First-principles data

| Compound | Symmetry | Case | Method | Remark | Result |
|---|---|---|---|---|---|
| RbHSeO$_{4}$ (rubidium hydrogen selenate) | No. 1 | - | r2SCAN meta-GGA | - | k²_max (thickness-shear mode) 2.1 %; thin-film piezo coefficient e31f (max.) 0.16 C/m²; highest piezoelectric harvester figure of merit 0.56 GPa |
| Hf$_{3}$AlC$_{4}$ | No. 221 | - | r2SCAN meta-GGA | - | net magnetization 0.00 μ_B/atom |
| Cu2CdGeTe2S2 | C2 | - | r2SCAN meta-GGA | - | Cu–S nearest-neighbor distance 2.29 Å; Ge–S nearest-neighbor distance 2.30 Å; Cd–S nearest-neighbor distance 2.58 Å; Cu–Te nearest-neighbor distance 2.59 Å |
| Ba3LaYS6 | R-3c | at 300 K | r2SCAN+rVV10 | - | a-axis lattice thermal conductivity of a single 100 nm grain 1.0 W m-1 K-1; κ$_{L}$ ∥ b (within one 100 nm grain) 1.0 W m-1 K-1; κ$_{L}$ ∥ c (within one 100 nm grain) 1.7 W m-1 K-1 |
| Sr$_{6}$Fe(CN$_{2}$)$_{2}$N$_{3}$ | No. 18 | - | r2SCAN meta-GGA | - | CBM effective mass 1.50 m₀ |
| DyMoB$_{4}$ | No. 55 | calculated at 600 K | r2SCAN meta-GGA | - | phonon frequency at 50% of cumulative κ$_{lat}$ (grain size 100 nm) 105 cm^-1; phonon frequency at 90% of cumulative κ$_{lat}$ (grain size 100 nm) 435 cm^-1 |
| GaTa$_{4}$Se$_{8}$ | No. 216 | - | r2SCAN meta-GGA | - | electric field gradient V$_{zz}$ at Ga 0.00 ×10²¹ V/m²; electric field gradient V$_{zz}$ at Ta 3.06 ×10²¹ V/m²; electric field gradient asymmetry η at the tantalum nucleus 0.00; absolute value of the nuclear quadrupole coupling constant of tantalum 234 MHz; highest ν$_{NQR}$(Ta) 50.2 MHz |
| Sc$_{2}$BiN | No. 129 | - | r2SCAN meta-GGA | - | electric field gradient V$_{zz}$ at Bi 9.92 ×10²¹ V/m²; electric field gradient asymmetry η at the bismuth nucleus 0.00; absolute value of the nuclear quadrupole coupling constant of bismuth 101 MHz; highest ν$_{NQR}$(Bi) 16.9 MHz; electric field gradient V$_{zz}$ at N -1.17 ×10²¹ V/m²; electric field gradient asymmetry η at the nitrogen nucleus 0.00 |
| Y2Pd2In | P4/mbm | - | r2SCAN meta-GGA | - | pressure coefficient dω/dp of the highest optical phonon 3.4 cm-1/GPa; mode gamma of the highest-energy phonon 1.74; γ$_{min}$ for phonon modes with ω ≥ 50 cm-1 1.3; bulk modulus (K) 91 GPa |
| Ge₂SnTa | Pmc2₁ | - | PET-OMat-S (machine-learned potential) | doubtful: it relaxed to a cell whose proportions differ from the given one's by over 8% | average volume per atom 22.0 Å³/atom |
| HfCoSi | No. 63 | - | r2SCAN meta-GGA | - | imaginary part of the interband dielectric function at 0.5 eV 29; imaginary part of the interband dielectric function at 0.75 eV 37; imaginary part of the interband dielectric function at 1 eV 29; imaginary part of the interband dielectric function at 1.25 eV 25; imaginary part of the interband dielectric function at 1.5 eV 23; imaginary part of the interband dielectric function at 2 eV 18 |
| Zn$_{2}$VSe$_{2}$S$_{2}$ | No. 81 | 2/2 SL | DFT (PBEsol) | - | R(589 nm) 33.26 %; real part of the complex refractive index at 589 nm 3.575; Im(ñ) at 589 nm 0.704; real part of the complex refractive index at 193 nm 2.140; Im(ñ) at 193 nm 1.491 |